{"formula": "YGaI", "sg": "P-3m1", "case": "holes", "xc": "r2SCAN + spin-orbit coupling", "remark": "The undoped crystal's own electrons and holes change the coefficient by 10 μV/K or more up to 10²¹ per cm³ at 300 K, up to 10²¹ at 600 K and up to 10²¹ at 900 K, and the second set's often at heavier doping and lower temperature too. Those values, of which some even have their sign reversed, hang on the overlap, and on giving electrons and holes the same relaxation time. r2SCAN can close a real gap. HSE06 gives these bands no gap", "Seebeck coefficient (1e+18 cm⁻³ doping, 300 K) [μV K⁻¹]": -45, "Seebeck coefficient (1e+19 cm⁻³ doping, 300 K) [μV K⁻¹]": -45, "Seebeck coefficient (1e+20 cm⁻³ doping, 300 K) [μV K⁻¹]": -47}
{"formula": "rhombohedral Rb3Sc(OH)6", "sg": "R-3c", "case": "mobile electrons", "xc": "r2SCAN + spin-orbit coupling", "Seebeck coefficient (1e+18 cm⁻³ doping, 300 K) [μV K⁻¹]": -411, "Seebeck coefficient (1e+19 cm⁻³ doping, 300 K) [μV K⁻¹]": -220, "Seebeck coefficient (1e+20 cm⁻³ doping, 300 K) [μV K⁻¹]": -72}
{"formula": "orthorhombic GeB4O7", "sg": "Pmn21", "case": "hole-type charge carriers", "xc": "r2SCAN + spin-orbit coupling", "Seebeck coefficient (1e+18 cm⁻³ doping, 300 K) [μV K⁻¹]": 584, "Seebeck coefficient (1e+19 cm⁻³ doping, 300 K) [μV K⁻¹]": 387, "Seebeck coefficient (1e+20 cm⁻³ doping, 300 K) [μV K⁻¹]": 202, "Seebeck coefficient (1e+21 cm⁻³ doping, 300 K) [μV K⁻¹]": 86}
{"formula": "orthorhombic Zn2VN3", "sg": "Cmc21", "case": "mobile electrons", "xc": "r2SCAN + spin-orbit coupling", "Seebeck coefficient (1e+18 cm⁻³ doping, 300 K) [μV K⁻¹]": -470, "Seebeck coefficient (1e+19 cm⁻³ doping, 300 K) [μV K⁻¹]": -276, "Seebeck coefficient (1e+20 cm⁻³ doping, 300 K) [μV K⁻¹]": -108, "Seebeck coefficient (1e+21 cm⁻³ doping, 300 K) [μV K⁻¹]": -27}
{"formula": "HfSn2F8", "sg": "C2/m", "case": "holes", "xc": "HSE06 + spin-orbit coupling", "Seebeck coefficient (1e+18 cm⁻³ doping, 300 K) [μV K⁻¹]": 578, "Seebeck coefficient (1e+19 cm⁻³ doping, 300 K) [μV K⁻¹]": 381, "Seebeck coefficient (1e+20 cm⁻³ doping, 300 K) [μV K⁻¹]": 194, "Seebeck coefficient (1e+21 cm⁻³ doping, 300 K) [μV K⁻¹]": 78}
{"formula": "orthorhombic Hg2GeO4", "sg": "Fddd", "case": "hole-type charge carriers", "xc": "HSE06 + spin-orbit coupling", "Seebeck coefficient (1e+18 cm⁻³ doping, 300 K) [μV K⁻¹]": 732, "Seebeck coefficient (1e+19 cm⁻³ doping, 300 K) [μV K⁻¹]": 534, "Seebeck coefficient (1e+20 cm⁻³ doping, 300 K) [μV K⁻¹]": 341, "Seebeck coefficient (1e+21 cm⁻³ doping, 300 K) [μV K⁻¹]": 168}
{"formula": "monoclinic PbC10N2H8Br2", "sg": "C2/m", "case": "hole-type charge carriers", "xc": "HSE06 + spin-orbit coupling", "Seebeck coefficient (1e+18 cm⁻³ doping, 300 K) [μV K⁻¹]": 688, "Seebeck coefficient (1e+19 cm⁻³ doping, 300 K) [μV K⁻¹]": 490, "Seebeck coefficient (1e+20 cm⁻³ doping, 300 K) [μV K⁻¹]": 293, "Seebeck coefficient (1e+21 cm⁻³ doping, 300 K) [μV K⁻¹]": 104}
{"formula": "Sr2ZnTeO6", "sg": "C2/m", "case": "holes", "xc": "r2SCAN + spin-orbit coupling", "Seebeck coefficient (1e+18 cm⁻³ doping, 300 K) [μV K⁻¹]": 714, "Seebeck coefficient (1e+19 cm⁻³ doping, 300 K) [μV K⁻¹]": 516, "Seebeck coefficient (1e+20 cm⁻³ doping, 300 K) [μV K⁻¹]": 320, "Seebeck coefficient (1e+21 cm⁻³ doping, 300 K) [μV K⁻¹]": 141}
{"formula": "cubic SrPtSi", "sg": "P213", "case": "mobile electrons", "xc": "HSE06 + spin-orbit coupling", "Seebeck coefficient (1e+18 cm⁻³ doping, 300 K) [μV K⁻¹]": 6, "Seebeck coefficient (1e+19 cm⁻³ doping, 300 K) [μV K⁻¹]": 6, "Seebeck coefficient (1e+20 cm⁻³ doping, 300 K) [μV K⁻¹]": 6, "Seebeck coefficient (1e+21 cm⁻³ doping, 300 K) [μV K⁻¹]": 6}
{"formula": "Ga4TiO8", "sg": "C2/m", "case": "electrons", "xc": "r2SCAN + spin-orbit coupling", "Seebeck coefficient (1e+18 cm⁻³ doping, 300 K) [μV K⁻¹]": -622, "Seebeck coefficient (1e+19 cm⁻³ doping, 300 K) [μV K⁻¹]": -426, "Seebeck coefficient (1e+20 cm⁻³ doping, 300 K) [μV K⁻¹]": -245, "Seebeck coefficient (1e+21 cm⁻³ doping, 300 K) [μV K⁻¹]": -87}
{"formula": "Mg3(AsO4)2", "sg": "P21/c", "case": "electrons", "xc": "HSE06 + spin-orbit coupling", "Seebeck coefficient (1e+18 cm⁻³ doping, 300 K) [μV K⁻¹]": -392, "Seebeck coefficient (1e+19 cm⁻³ doping, 300 K) [μV K⁻¹]": -202, "Seebeck coefficient (1e+20 cm⁻³ doping, 300 K) [μV K⁻¹]": -63}
{"formula": "tetragonal calcium yttrium aluminate", "sg": "I4mm", "case": "hole-type charge carriers", "xc": "HSE06 + spin-orbit coupling", "Seebeck coefficient (1e+18 cm⁻³ doping, 300 K) [μV K⁻¹]": 596, "Seebeck coefficient (1e+19 cm⁻³ doping, 300 K) [μV K⁻¹]": 398, "Seebeck coefficient (1e+20 cm⁻³ doping, 300 K) [μV K⁻¹]": 200, "Seebeck coefficient (1e+21 cm⁻³ doping, 300 K) [μV K⁻¹]": 62}
{"formula": "cubic Cd3ZnO4", "sg": "P-43m", "case": "hole-type charge carriers", "xc": "r2SCAN + spin-orbit coupling", "remark": "The undoped crystal's own electrons and holes change the coefficient by 10 μV/K or more up to 10¹⁹ per cm³ at 300 K, up to 10²⁰ at 600 K and up to 10²⁰ at 900 K, and the second set's often at heavier doping and lower temperature too. Those values, of which some even have their sign reversed, hang on the gap, and on giving electrons and holes the same relaxation time. r2SCAN usually makes a gap too narrow. HSE06 gives these bands a gap of 1.21 eV", "Seebeck coefficient (1e+18 cm⁻³ doping, 300 K) [μV K⁻¹]": 76, "Seebeck coefficient (1e+19 cm⁻³ doping, 300 K) [μV K⁻¹]": 470, "Seebeck coefficient (1e+20 cm⁻³ doping, 300 K) [μV K⁻¹]": 294, "Seebeck coefficient (1e+21 cm⁻³ doping, 300 K) [μV K⁻¹]": 122}
{"formula": "orthorhombic BaRu2Ge2", "sg": "Fddd", "case": "mobile electrons", "xc": "r2SCAN + spin-orbit coupling", "remark": "The undoped crystal's own electrons and holes change the coefficient by 10 μV/K or more up to 10²¹ per cm³ at 300 K, up to 10²¹ at 600 K and up to 10²¹ at 900 K, and the second set's often at heavier doping and lower temperature too. Those values, of which some even have their sign reversed, hang on the overlap, and on giving electrons and holes the same relaxation time. HSE06 gives these bands no gap", "Seebeck coefficient (1e+18 cm⁻³ doping, 300 K) [μV K⁻¹]": 36, "Seebeck coefficient (1e+19 cm⁻³ doping, 300 K) [μV K⁻¹]": 36, "Seebeck coefficient (1e+20 cm⁻³ doping, 300 K) [μV K⁻¹]": 35, "Seebeck coefficient (1e+21 cm⁻³ doping, 300 K) [μV K⁻¹]": -22}
{"formula": "monoclinic K3VO(CO3)(O2)2", "sg": "Cm", "case": "hole-type charge carriers", "xc": "HSE06 + spin-orbit coupling", "remark": "The holes are so heavy that they may hop rather than move in bands, which the calculation assumes", "Seebeck coefficient (1e+18 cm⁻³ doping, 300 K) [μV K⁻¹]": 789, "Seebeck coefficient (1e+19 cm⁻³ doping, 300 K) [μV K⁻¹]": 590, "Seebeck coefficient (1e+20 cm⁻³ doping, 300 K) [μV K⁻¹]": 391, "Seebeck coefficient (1e+21 cm⁻³ doping, 300 K) [μV K⁻¹]": 187}
{"formula": "HP-potassium triborate", "sg": "C2/c", "case": "mobile electrons", "xc": "HSE06 + spin-orbit coupling", "Seebeck coefficient (1e+18 cm⁻³ doping, 300 K) [μV K⁻¹]": -438, "Seebeck coefficient (1e+19 cm⁻³ doping, 300 K) [μV K⁻¹]": -245, "Seebeck coefficient (1e+20 cm⁻³ doping, 300 K) [μV K⁻¹]": -86, "Seebeck coefficient (1e+21 cm⁻³ doping, 300 K) [μV K⁻¹]": -19}